DFT results

- C13H9N3O4Se (P-1): r2SCAN+rVV10 mean electron mass 14.00 m_e